{"compound": "MgScHf₂N₄", "space_group": "#74", "method": "DFT-r2SCAN", "scandium 3d density of states at the Fermi energy per eV per scandium atom": 0.31, "hafnium 5d density of states at the Fermi energy per eV per hafnium atom": 0.28, "nitrogen 2p density of states at the Fermi energy per eV per nitrogen atom": 0.055}
{"compound": "MgO", "space_group": "#225", "system": "interstitial In diffusion, rock-salt, charge state +3", "method": "DFT-r2SCAN", "remark": "In r2SCAN a form with the displaced host atom further from the guest, or the host further rearranged, lies up to 0.9 eV below the lowest compact form", "3D migration barrier [eV]": 1.60}